{"formula": "Au4MgCa2Sr", "sg": "R-3m, no. 166", "xc": "DFT (r2SCAN)", "volume per atom [Å^3/atom]": 23.6}
{"formula": "W3NpTl2O12", "sg": "R-3m, no. 166", "xc": "DFT (r2SCAN)", "volume per atom [Å^3/atom]": 16.4}